Calculated properties

Q: What does PBEsol give for TaTiSi2As2 [P4mm]?
A: The volume of the conventional unit cell is 93.26 Å³ and the number of formula units Z is 1.

Q: What does PBE give for Sc2Ta3C5 [R-3m]?
A: The unit-cell volume (hexagonal axes) is 348.9 Å³ and the number of atoms in the cell is 30.

Q: What does r²SCAN+rVV10 give for Ce1 Cl6 Cs2 [Fm-3m, cubic]?
A: The conventional cell volume (Z = 4) is 1157 Å³ and the volume per atom is 32.13 Å³.

Q: What does HSE06 give for As2 In4 P1 Sb1 [P-4m2, tetragonal]?
A: The unit-cell volume (8 atoms) is 234.3 Å³.

Q: What does PBE give for Ga2 In1 Lu1 O6 [R3, rhombohedral]?
A: The unit-cell volume (hexagonal axes, Z = 3) is 352.9 Å³.

Q: What does r2SCAN give for Ca2FeN2 [C2/m] (remark: not the ground state)?
A: The cell volume V is 304.0 Å³, the number of formula units Z is 4 and the volume per atom is 15.20 Å³.

Q: What does MACE-MPA-0 (machine-learned potential) give for Al1 As1 In2 P2 [P3m1, trigonal]?
A: The cell volume V is 152.2 Å³, the number of atoms in the cell is 6 and the volume per atom is 25.37 Å³.

Q: What does r2SCAN give for Pd2 Th1 [Cmcm, orthorhombic]?
A: The volume of the unit cell is 248.8 Å³ and the number of formula units Z is 4.

Task: estimate the r2SCAN result for Al1 Cu1 [P4/nmm, tetragonal].
Answer: cell volume V (Z = 2) 53.04 Å³

Task: estimate the rev-vdW-DF2 result for Ti2ZrC3 [P-3m1].
Answer: unit-cell volume 66.68 Å³, number of atoms in the cell 6 and volume per atom 11.11 Å³

Task: estimate the r²SCAN+rVV10 result for CaCuSF [P4/nmm].
Answer: unit cell volume (8 atoms) 118.2 Å³

Q: What does r2SCAN give for Ir3Al4 [R-3m]?
A: The cell volume (hexagonal axes) is 310.8 Å³ and the number of formula units Z is 3.

Q: What does r2SCAN give for Au1 Cu2 Pt2 [C2/m, monoclinic]?
A: The unit-cell volume is 143.6 Å³, the number of formula units Z is 2 and the volume per atom is 14.36 Å³.

Q: What does vdW-DF2 give for Lu1 O4 Ta1 [I-4m2, tetragonal]?
A: The cell volume is 183.0 Å³, the number of atoms in the cell is 12 and the volume per atom is 15.25 Å³.

Task: estimate the r²SCAN+rVV10 result for Ge2 In1 Sb1 Te5 [P3m1, trigonal].
Answer: volume of the conventional unit cell 531.0 Å³, number of atoms in the cell 18 and volume per atom 29.50 Å³

Task: estimate the MACE-MPA-0 (machine-learned potential) result for Cr1 O4 Ta1 [Cmmm, orthorhombic].
Answer: cell volume 135.2 Å³ and number of atoms in the cell 12

Task: estimate the SOGGA11 result for Ba1 Cu2 Rh1 [R3m, rhombohedral].
Answer: unit cell volume (hexagonal axes, Z = 3) 282.7 Å³

Q: What does PBEsol give for LiSbOSe [R3m]?
A: The cell volume (hexagonal axes) is 203.0 Å³ and the number of formula units Z is 3.

Task: estimate the B3LYP result for stannite-type CuMn<sub>2</sub>InSe<sub>4</sub>.
Answer: volume of the conventional unit cell (Z = 2) 422.4 Å³ and volume per atom 26.40 Å³

Task: estimate the PBEsol result for Au4 Hf1 Zn1 [F-43m, cubic].
Answer: conventional cell volume 434.5 Å³ and number of atoms in the cell 24

Task: estimate the r2SCAN result for cubic SrSnO<sub>3</sub> [Pm-3m, cubic].
Answer: unit cell volume 67.27 Å³ and number of atoms in the cell 5

Q: What does PBE give for Cr1 H1 V1 [Cm, monoclinic]?
A: The unit cell volume is 54.30 Å³, the number of atoms in the cell is 6 and the volume per atom is 9.050 Å³.

Task: estimate the PBE result for O5 Ta2 [Pmm2, orthorhombic].
Answer: unit cell volume 175.5 Å³ and number of formula units Z 2

Q: What does r2SCAN give for Mg3ZnGe2O8 [R-3m]?
A: The cell volume V (hexagonal axes) is 424.1 Å³ and the number of formula units Z is 3.

Q: What does PBEsol give for As2 Ba1 P1 [C2/m, monoclinic]?
A: The cell volume V is 413.7 Å³ and the number of atoms in the cell is 16.

Q: What does SevenNet-l3i5 (machine-learned potential) give for Mg1 O1 Sc3 [Cmcm, orthorhombic] (remark: doubtful: it relaxed to a cell whose proportions differ from the given one's by over 8%)?
A: The unit cell volume is 367.0 Å³ and the number of formula units Z is 4.

Q: What does r2SCAN give for ZrScRu7 [Cm]?
A: The unit cell volume is 285.1 Å³ and the number of atoms in the cell is 18.

Q: What does r2SCAN give for In2Ga3AlAs6 [Pmm2]?
A: The conventional cell volume (12 atoms) is 295.0 Å³ and the volume per atom is 24.59 Å³.

Task: estimate the PBEsol result for S1 Zr1 [P6<sub>3</sub>mc, hexagonal].
Answer: unit cell volume (4 atoms) 83.62 Å³

Q: What does r2SCAN give for Cu2 Sc2 Zn1 [Immm, orthorhombic]?
A: The unit-cell volume (Z = 2) is 166.8 Å³ and the volume per atom is 16.68 Å³.

Task: estimate the HSE06 result for NbSi5C6 [P3m1].
Answer: unit cell volume (Z = 1) 130.9 Å³

Q: What does CHGNet 0.3.0 (machine-learned potential) give for Al4 Co3 Ni1 [R3, rhombohedral]?
A: The unit cell volume (hexagonal axes) is 291.7 Å³ and the number of formula units Z is 3.